Computed values

With r2SCAN+rVV10, we obtain for Hf2Te3Se [P-3m1] a colour CIELAB (L*) of 70, a colour CIELAB (a*) of -5, a colour CIELAB (b*) of 15 and a colour CIELAB (C*) of 16.

Calculations on tetragonal Ga4ZnRh5 [P4/mmm] with DFT-r2SCAN yield a colour CIELAB (L*) of 75, a colour CIELAB (a*) of -1, a colour CIELAB (b*) of -1 and a colour CIELAB (C*) of 1.

Calculations on SmRu4Sn6 [I-42m] with DFT-r2SCAN yield a colour CIELAB (L*) of 74, a colour CIELAB (a*) of -1, a colour CIELAB (b*) of -4 and a colour CIELAB (C*) of 4.

With DFT-r2SCAN, we obtain for La2IrAl3 [R-3m] a colour CIELAB (L*) of 81, a colour CIELAB (a*) of 0.00, a colour CIELAB (b*) of 5 and a colour CIELAB (C*) of 5.

With DFT-r2SCAN, we obtain for tetragonal Ru3Ti2Zr [P4/mmm] a colour CIELAB (L*) of 80, a colour CIELAB (a*) of 2, a colour CIELAB (b*) of -3 and a colour CIELAB (C*) of 4.

With DFT-r2SCAN, we obtain for tetragonal Pt4YLa2Ge3 [P-4m2] a colour CIELAB (L*) of 71, a colour CIELAB (a*) of 1, a colour CIELAB (b*) of -5 and a colour CIELAB (C*) of 5.

With DFT-r2SCAN, we obtain for rhombohedral WTi3C4 [R-3m] a colour CIELAB (L*) of 69, a colour CIELAB (a*) of 2, a colour CIELAB (b*) of -5 and a colour CIELAB (C*) of 6.

With DFT-r2SCAN, we obtain for tetragonal PtNiBa2N [P4/mmm] a colour CIELAB (L*) of 71, a colour CIELAB (a*) of 0.00, a colour CIELAB (b*) of 1 and a colour CIELAB (C*) of 1.

With DFT-r2SCAN, we obtain for monoclinic Al2Pd6Ti [C2/m] a colour CIELAB (L*) of 83, a colour CIELAB (a*) of -1, a colour CIELAB (b*) of 7 and a colour CIELAB (C*) of 7.

Calculations on tetragonal AlFeW [I4mm] with DFT-r2SCAN yield a colour CIELAB (L*) of 77, a colour CIELAB (a*) of 0.00, a colour CIELAB (b*) of -1 and a colour CIELAB (C*) of 1.

With DFT-r2SCAN, we obtain for orthorhombic Zn5AgCa2 [Cmcm] a colour CIELAB (L*) of 89, a colour CIELAB (a*) of 1, a colour CIELAB (b*) of 2 and a colour CIELAB (C*) of 2.

With DFT-r2SCAN, we obtain for trigonal Pd3MgSc2 [P-3m1] a colour CIELAB (L*) of 72, a colour CIELAB (a*) of 4, a colour CIELAB (b*) of 13 and a colour CIELAB (C*) of 14.

Calculations on orthorhombic Zn6Ni6Mg [Immm] with DFT-r2SCAN yield a colour CIELAB (L*) of 80, a colour CIELAB (a*) of 4, a colour CIELAB (b*) of 11 and a colour CIELAB (C*) of 11.

Calculations on orthorhombic Au2Sr [Imma] with DFT-r2SCAN yield a colour CIELAB (L*) of 75, a colour CIELAB (a*) of -7, a colour CIELAB (b*) of 1 and a colour CIELAB (C*) of 7.

With DFT-r2SCAN, we obtain for orthorhombic In3Au4Ag4 [Immm] a colour CIELAB (L*) of 91, a colour CIELAB (a*) of 3, a colour CIELAB (b*) of 6 and a colour CIELAB (C*) of 7.

Calculations on orthorhombic Sn2GaBa2 [Amm2] with DFT-r2SCAN yield a colour CIELAB (L*) of 70, a colour CIELAB (a*) of 6, a colour CIELAB (b*) of 1 and a colour CIELAB (C*) of 6.